C16H11ISe in P1; rVV10; volume of the conventional unit cell (29 atoms) 334.4 Å³; volume per atom 11.53 Å³
Ge; DFT-PBE; volume of the conventional unit cell (8 atoms) 191.4 Å³
YScAlN3 in No. 156; PET-OMAD-S (machine-learned potential); volume of the conventional unit cell (Z = 1) 67.23 Å³; volume per atom 11.21 Å³
CoVO4 in No. 65; DFT-PBE; volume of the conventional unit cell 111.8 Å³; number of formula units Z 2
TiAl2B6 in R-3m; DFT (r2SCAN); volume of the conventional unit cell (hexagonal axes) 229.0 Å³; number of atoms in the cell 27; volume per atom 8.481 Å³
MgZr3C in No. 221; DFT (LDA); volume of the conventional unit cell (Z = 1) 92.32 Å³
BaAu2GeS2Se2 in No. 18; DFT (r2SCAN); volume of the conventional unit cell 430.2 Å³; number of formula units Z 2
high-pressure hexagonal Li2CO3; r2SCAN0; volume of the conventional unit cell 94.56 Å³; number of atoms in the cell 12
KCs3I4 in Cmmm; hybrid DFT (HSE06); volume of the conventional unit cell 900.3 Å³; number of atoms in the cell 16
Mg3ZnAl3Ge2 in No. 189; DFT (r2SCAN); volume of the conventional unit cell 160.7 Å³; number of atoms in the cell 9; volume per atom 17.85 Å³
ordered Al0.5Ga0.5H3 in No. 74; DFT-PBEsol; volume of the conventional unit cell (32 atoms) 379.0 Å³
Al4AsSb3 in Fmm2; PET-OMat-S+D3(BJ) (machine-learned potential); volume of the conventional unit cell 876.9 Å³; number of atoms in the cell 32
BiMgSe2 in No. 166; r2SCAN+rVV10; volume of the conventional unit cell (hexagonal axes) 309.8 Å³; number of atoms in the cell 12
CaIr6Ga12 in No. 166; DFT (r2SCAN); volume of the conventional unit cell (hexagonal axes) 963.9 Å³; number of atoms in the cell 57
Fe2Sc2S5 in No. 36; DFT (r2SCAN); volume of the conventional unit cell 615.6 Å³; number of formula units Z 4; volume per atom 17.10 Å³
beta-Sn; GFN1-xTB (tight binding); volume of the conventional unit cell 88.94 Å³; number of atoms in the cell 4